Computed values

We ran HSE06 hybrid DFT on a (102) slab of BeN<sub>4</sub>Si<sub>2</sub>Zn in I-4, tetragonal (terminated by ZnBeSi<sub>2</sub>N<sub>3</sub> over N, from the bulk band edges) and found that its surface electron affinity χ is 2.40 eV.
We ran r2SCAN meta-GGA on GdO<sub>13</sub>Pb<sub>4</sub>Sb<sub>3</sub> in R3m, rhombohedral and found that its Gd 4f orbital occupancy per atom is 7.1, its normalized first moment of the occupied Gd 4f projected density of states about the VBM is -2.02 eV, its Sb 5s orbital occupancy per atom is 0.7, its normalized first moment of the occupied Sb 5s projected density of states about the VBM is -8.22 eV, its Sb 5p orbital occupancy per atom is 1.1 and its normalized first moment of the occupied Sb 5p projected density of states about the VBM is -4.77 eV.
When RbRuAsO6 in P312 is calculated with r2SCAN shifted to the HSE06 gap, the long-wavelength refractive index is 2.31, the optical permittivity ε<sub>opt</sub> is 5.35, the refractive index n (λ = 589 nm) is 2.53, the long-wavelength Δn is 0.427, the birefringence at a wavelength of 589 nm is 0.615 and the optical absorption edge at 1 μm⁻¹ (direct transitions only) is 1.76 eV.
We ran PET-OMat-S (machine-learned potential) on Mg<sub>2</sub>Se<sub>2</sub>TeZn in I-4m2, tetragonal and found that its Voigt–Reuss–Hill shear modulus is 16.44 GPa, its E<sub>VRH</sub> is 43.81 GPa, its second-order elastic constant C<sub>11</sub> is 71.87 GPa, its second-order elastic constant C<sub>12</sub> is 22.07 GPa, its second-order elastic constant C<sub>13</sub> is 36.19 GPa and its second-order elastic constant C<sub>33</sub> is 59.65 GPa.
When orthorhombic YAlO<sub>3</sub>(100)/cubic CdS(110) is calculated with r2SCAN+rVV10, the interface separation energy is 0.659 J/m², the minimum interfacial distance is 2.21 Å and the interfacial dipole shift is -0.589 eV.
When CrF<sub>3</sub>·9H<sub>2</sub>O in R3, rhombohedral is calculated with r2SCAN+U+rVV10, the VB1–VB2 splitting in the spin channel of the VBM is 0.00 eV and the magnitude of the VBM offset between spin channels is 1.32 eV.
We ran r2SCAN with HSE06 band edges on an AuGa<sub>2</sub>/InAlAs<sub>2</sub>(001) Schottky junction (remark: this method failed a lab check: a barrier's change between two contacts on one III–V crystal; this method failed a lab check: a barrier's change between two nitrides or other such compounds on Si or Ge) and found that its electron barrier height is 0.69 eV and its hole barrier height is 0.67 eV.
We ran r2SCAN meta-GGA on AgAl<sub>4</sub>Ca<sub>2</sub>Ga<sub>3</sub> in P-4m2, tetragonal and found that its volume is 20.0 Å³/atom.
We ran r2SCAN+rVV10 with HSE06 band edges on P63/mmc MoS2(0001) on Pm-3m KMgH3(110) and found that its valence band discontinuity ΔE<sub>v</sub> (positive if higher in MoS<sub>2</sub>) is 0.30 eV and its conduction band discontinuity ΔE<sub>c</sub> (positive if higher in MoS<sub>2</sub>) is -1.87 eV.
When Se<sub>Cl</sub> in a sheet of BrClZr (12.5% Se doping) is calculated with HSE06 hybrid DFT (remark: doubtful: the step to a band edge, which was taken from another method's bands, may not hold here), the calculated largest spacing between adjacent energy levels near the Fermi level is 0.843 eV and the calculated HOMO-LUMO energy gap ΔE<sub>HL</sub> is 0.843 eV.
We ran r2SCAN+rVV10 on KCaSbI6 in P312 and found that its principal EFG component V<sub>zz</sub> at the I site is 36.6 ×10²¹ V/m², its EFG asymmetry (I) is 0.46, its magnitude of C<sub>Q</sub>(I) is 609 MHz and its highest zero-field quadrupole resonance frequency of the I nuclei is 176 MHz.
When Co<sub>5</sub>NiPd<sub>4</sub> in P-6m2, hexagonal is calculated with MACE-MPA-0 (machine-learned potential), the Voigt–Reuss–Hill shear modulus is 66.93 GPa, the E<sub>VRH</sub> is 178.5 GPa, the second-order elastic constant C<sub>11</sub> is 285.6 GPa, the second-order elastic constant C<sub>12</sub> is 148.9 GPa, the second-order elastic constant C<sub>13</sub> is 107.7 GPa and the second-order elastic constant C<sub>33</sub> is 306.8 GPa.
When the 99Ru Mössbauer spectrum of Ti2V3Ru in P63/mmc is calculated with r2SCAN meta-GGA, the δ(Ru) relative to metallic Ru is 0.41 mm/s, the electric quadrupole interaction parameter eQV_zz for ruthenium is 1.10 mm/s, the principal EFG component V<sub>zz</sub> at the Ru site is 14.2 ×10²¹ V/m² and the EFG asymmetry (Ru) is 0.00.
We ran r2SCAN meta-GGA on EuO<sub>6</sub>SrTiZr in F-43m, cubic and found that its Fermi-level density of states is 0.075 per eV per atom.
When rhombohedral Ba<sub>2</sub>PCl(10-14)/trigonal Si<sub>3</sub>N<sub>4</sub>(10-10) is calculated with r2SCAN+rVV10, the interface separation energy is 2.01 J/m², the minimum interfacial distance is 2.11 Å and the interfacial dipole shift is -1.39 eV.
We ran r2SCAN meta-GGA on Mg3NBi in Pm-3m (at 5 GPa) and found that its volume is 16.0 Å³/atom.
We ran r2SCAN meta-GGA on Tb<sub>2</sub>Au<sub>2</sub>Sn intermetallic in P4/mbm, #127 and found that its mass density is 11.76 g/cm3, its decomposition energy ΔE<sub>d</sub> (compound minus competing phases) is 41 meV per atom and its density of states at the Fermi level is 0.39 per eV per atom.
When a (10-12) slab of GdLa<sub>2</sub>O<sub>3</sub> in P-3m1, trigonal is calculated with PET-MAD, on structures that it relaxed and DFT didn't (remark: on (10−12)), the E<sub>a</sub>(H<sub>2</sub>(g) dissociative adsorption, MLIP//MLIP) is 0.00 eV.
When TaNb14Pt in Cmmm is calculated with r2SCAN meta-GGA, the interband ε<sub>2</sub> at 0.5 eV is 122, the interband ε<sub>2</sub> at 0.75 eV is 58, the interband ε<sub>2</sub> at 1 eV is 49, the interband ε<sub>2</sub> at 1.25 eV is 35, the interband ε<sub>2</sub> at 1.5 eV is 27 and the interband ε<sub>2</sub> at 2 eV is 23.
We ran r2SCAN+rVV10 on Ba2RhAs in Amm2 and found that its optical dielectric constant (real part, 633 nm) is 6.0 and its ε<sub>2</sub> at 633 nm is 16.
When Ba<sub>4</sub>Hf<sub>3</sub>O<sub>10</sub> in I4/mmm, tetragonal is calculated with G0W0 with the Bethe-Salpeter equation (from r2SCAN), the energy of the lowest-lying direct excitonic state at the G₀W₀+BSE level is 5.44 eV and the calculated E<sub>b</sub> of the optical-gap exciton is 0.44 eV.
We ran rVV10 on PtSeBr2 in P21/m (on the lattice of PtTeBr2) and found that its calculated smallest direct gap is 1.290 eV.
We ran r2SCAN with HSE06 band edges on Mg on La's site in BaLa2In2O7 in P42/mnm (remark: further charges may be stable) and found that its (0/-) defect level above the top of the valence band is 0.65 eV and its (0/-) defect level below the bottom of the conduction band is 3.43 eV.
When Fe<sub>6</sub>Hf<sub>7</sub>V<sub>6</sub>W<sub>4</sub>Zr in R3m, rhombohedral is calculated with DFT (PBEsol), the calculated E<sub>gap</sub> is 0.00 eV.